{"formula": "CaRh2Ge2 (calcium rhodium germanide)", "sg": "I4/mmm", "xc": "DFT (r2SCAN)", "ΔE_hull [meV/atom]": 0.0, "cohesive energy (E_coh) [eV/atom]": 5.01, "D(EF) [per eV per atom]": 0.27, "bare linear specific-heat coefficient γb [mJ/(mol K²)]": 3.25, "crystal density [g/cm³]": 7.27}
{"formula": "Ca-Ni-Bi compound Ca6Ni2Bi", "sg": "Immm", "xc": "DFT (r2SCAN)", "ΔE_hull [meV/atom]": 64, "cohesive energy (E_coh) [eV/atom]": 2.98, "D(EF) [per eV per atom]": 0.50, "bare linear specific-heat coefficient γb [mJ/(mol K²)]": 10.62, "crystal density [g/cm³]": 3.64, "formation energy per atom including spin-orbit coupling [eV/atom]": -0.295}
{"formula": "Ta3B2 (tantalum boride)", "sg": "P4/mbm", "xc": "DFT (r2SCAN)", "ΔE_hull [meV/atom]": 0.0, "cohesive energy (E_coh) [eV/atom]": 7.99, "D(EF) [per eV per atom]": 0.24, "bare linear specific-heat coefficient γb [mJ/(mol K²)]": 2.85, "crystal density [g/cm³]": 14.91, "formation energy per atom including spin-orbit coupling [eV/atom]": -0.745, "experiment": "density = 15 g/cm³ (X-ray)"}
{"formula": "ScTa3C4 (scandium tantalum carbide)", "sg": "Cmmm", "xc": "DFT (r2SCAN)", "ΔE_hull [meV/atom]": 0.0, "cohesive energy (E_coh) [eV/atom]": 8.10, "D(EF) [per eV per atom]": 0.26, "bare linear specific-heat coefficient γb [mJ/(mol K²)]": 4.88, "crystal density [g/cm³]": 11.66, "formation energy per atom including spin-orbit coupling [eV/atom]": -0.802}
{"formula": "CsCe2Te6 (cesium cerium telluride)", "sg": "Amm2", "xc": "r2SCAN+rVV10", "ΔE_hull [meV/atom]": 48, "cohesive energy (E_coh) [eV/atom]": 3.95, "D(EF) [per eV per atom]": 0.66, "bare linear specific-heat coefficient γb [mJ/(mol K²)]": 13.95, "crystal density [g/cm³]": 5.79, "formation energy per atom including spin-orbit coupling [eV/atom]": -1.236}
{"formula": "Rh2Se3 (rhodium selenide)", "sg": "P-31c", "xc": "DFT (r2SCAN)", "ΔE_hull [meV/atom]": 47, "cohesive energy (E_coh) [eV/atom]": 4.16, "D(EF) [per eV per atom]": 0.27, "bare linear specific-heat coefficient γb [mJ/(mol K²)]": 3.20, "crystal density [g/cm³]": 7.44}
{"formula": "Ti2CrIr", "sg": "P4/mmm", "xc": "DFT (r2SCAN)", "ΔE_hull [meV/atom]": 18, "cohesive energy (E_coh) [eV/atom]": 5.56, "D(EF) [per eV per atom]": 0.49, "bare linear specific-heat coefficient γb [mJ/(mol K²)]": 4.60, "crystal density [g/cm³]": 9.77, "formation energy per atom including spin-orbit coupling [eV/atom]": -0.568}
{"formula": "Hf3Zr3RhSb2 (hafnium zirconium rhodium antimonide)", "sg": "P-62m", "xc": "DFT (r2SCAN)", "ΔE_hull [meV/atom]": 0.0, "cohesive energy (E_coh) [eV/atom]": 5.91, "D(EF) [per eV per atom]": 0.62, "bare linear specific-heat coefficient γb [mJ/(mol K²)]": 13.05, "crystal density [g/cm³]": 9.96, "formation energy per atom including spin-orbit coupling [eV/atom]": -0.723}